At the r²SCAN level, Ni2InRuO6 (R3) shows a conventional cell volume (hexagonal axes, Z = 3) of 317.1 Å³. According to MACE-MPA-0 (machine-learned potential), Nb2CoAl3 (P63/mmc) has a conventional cell volume of 180.4 Å³, a number of formula units Z of 2 and a volume per atom of 15.04 Å³. According to r2SCAN+SOC, ZrTiC2 (P-3m1) has a conventional cell volume of 139.5 Å³ and a number of formula units Z of 3. At the r²SCAN level, Ca4GeTe3Se2 (P1) shows a conventional cell volume of 296.4 Å³ and a number of formula units Z of 1. At the SevenNet-l3i5 (machine-learned potential) level, Zn3SnSi2O8 (C2/m) shows a conventional cell volume (28 atoms) of 374.3 Å³. At the r²SCAN level, Ba2Ga4Al (P21/m) shows a conventional cell volume (Z = 2) of 359.4 Å³ and a volume per atom of 25.67 Å³. At the r²SCAN level, CrRuAl3 (P4mm) shows a conventional cell volume (10 atoms) of 139.0 Å³. According to MACE-MPA-0 (machine-learned potential), Cu2CoMnO4 (I-4m2) (remark: doubtful: it relaxed to a cell whose proportions differ from the given one's by over 8%) has a conventional cell volume (16 atoms) of 168.8 Å³ and a volume per atom of 10.55 Å³. According to MACE-MPA-0 (machine-learned potential), SmTlTe2 (R-3m) has a conventional cell volume (hexagonal axes, 12 atoms) of 441.1 Å³ and a volume per atom of 36.76 Å³. According to r²SCAN, Zr3Ni (Cmcm) has a conventional cell volume of 318.6 Å³ and a number of formula units Z of 4. At the r2SCAN+rVV10 level, Sr4GaSn3 (Pmm2) shows a conventional cell volume (Z = 1) of 267.8 Å³. According to PBEsol, chalcopyrite Ga0.5Al0.5As has a conventional cell volume of 364.9 Å³, a number of atoms in the cell of 16 and a volume per atom of 22.80 Å³. At the r²SCAN level, Al8NbMo3N16H8 (P-3m1) shows a conventional cell volume of 764.6 Å³ and a number of atoms in the cell of 72. At the r²SCAN level, Al3Mo8N16 (P2/m) shows a conventional cell volume of 289.7 Å³ and a number of formula units Z of 1. According to r²SCAN, Ti4N3 (C2/m) has a conventional cell volume (Z = 2) of 150.5 Å³ and a volume per atom of 10.75 Å³. At the r2SCAN+SOC level, NbRu3Si4 (R3) shows a conventional cell volume (hexagonal axes) of 327.8 Å³, a number of formula units Z of 3 and a volume per atom of 13.66 Å³. According to PBEsol, ErZrCo2 (Fm-3m) has a conventional cell volume (16 atoms) of 259.2 Å³. According to r²SCAN, Th2Rh2Pb (P4/mbm) has a conventional cell volume (10 atoms) of 233.1 Å³. According to HISS, CsKPdI2Cl2 (P2/m) has a conventional cell volume (7 atoms) of 268.4 Å³. According to WC, NbWCo6 (P-6m2) has a conventional cell volume of 90.98 Å³ and a number of atoms in the cell of 8. At the rVV10 level, CuO (Pnma) shows a conventional cell volume of 86.11 Å³ and a number of atoms in the cell of 8. According to MACE-MPA-0 (machine-learned potential), PdIn (Pm-3m) has a conventional cell volume (2 atoms) of 35.67 Å³. According to HSE06, Sc4SnSe3 (Cmmm) has a conventional cell volume (16 atoms) of 343.8 Å³. At the HSEsol level, Ba3Bi2Si3O12 (P21/m) shows a conventional cell volume (Z = 2) of 617.2 Å³. At the WC level, Ca3Ag2Cu (Cmmm) shows a conventional cell volume (12 atoms) of 279.9 Å³. According to SevenNet-0+D3(BJ) (machine-learned potential), GaAl2BP4 (P3m1) has a conventional cell volume of 142.1 Å³ and a number of formula units Z of 1. According to r²SCAN, Li5Mg3MoO8F (R3) has a conventional cell volume (hexagonal axes) of 488.2 Å³ and a number of formula units Z of 3. According to r²SCAN, Ba3Pt8Sn (R3m) has a conventional cell volume (hexagonal axes, Z = 3) of 747.0 Å³. According to r²SCAN, Ba3In2O5Te (P4/mmm) has a conventional cell volume (Z = 1) of 217.8 Å³. According to HSE03, NbPt2Ge3 (Pm) has a conventional cell volume of 101.0 Å³, a number of formula units Z of 1 and a volume per atom of 16.84 Å³. At the r2SCAN+U level, CrVO4-type GaPO4 shows a conventional cell volume of 247.2 Å³, a number of atoms in the cell of 24 and a volume per atom of 10.30 Å³. At the r²SCAN level, Li3Mn8Ga5 (Pm-3m) shows a conventional cell volume (Z = 1) of 232.0 Å³ and a volume per atom of 14.50 Å³.